Calculated properties

With r2SCAN+rVV10, we obtain for Ba3SnO(110) [Pm-3m] grown on PtO2(010) [Pnnm] (remark: this method failed a lab check: work of separation) a work of interfacial separation of 3.06 J/m2.

With r2SCAN+rVV10, we obtain for Ba4Pd2Bi5 (space group P2/m) an interband part of Im ε(ω) at a photon energy of 3 eV of 10 and an interband part of Im ε(ω) at a photon energy of 5 eV of 6.0.

Calculations on ScTiSnN (space group P63mc) with DFT-r2SCAN yield a N(E_F) with SOC of 0.46 per eV per atom.

With r2SCAN+rVV10, we obtain for a Se2S(201) slab (space group C2) a surface energy σ of 0.24 J/m2.

Calculations on SrPd2F8 (space group C2/m) with DFT-r2SCAN yield a largest on-site spin moment (sphere-integrated) of 0.53 Bohr magnetons.

Calculations on BaCr(PO4)2 (space group C2/m) (T = 600 K) with r2SCAN+U yield a median speed of heat-carrying phonons along the highest-κ direction of 2.3 km s⁻¹ and a τ_median of heat carriers along the axis of largest κ of 0.54 ps.

Calculations on CoNi15Zn4 (space group P4/mmm) with r2SCAN + SOC yield a magnetocrystalline anisotropy (MCA) of 0.015 meV per magnetic atom, a dimensionless magnetic hardness (κ) of 0.89, a theoretical (BH)_max of 57 kJ/m³ and a magnetization due to electron spin of 0.53 T.

With LAK, we obtain for BaCaSi4 (space group Pnma) a crystallographic density D_x of 3.02 g cm⁻³ and a formation energy ΔE_cp relative to the most competing phases of 79 meV per atom.